Calculated properties

r2SCAN gives HfSb (P2₁3, no. 198) a density of states at the Fermi level with spin-orbit coupling of 0.40 per eV per atom.
r2SCAN gives Sc2Cr3Si4 (P21/c) a magnetic moment per atom of 0.24 μB/atom.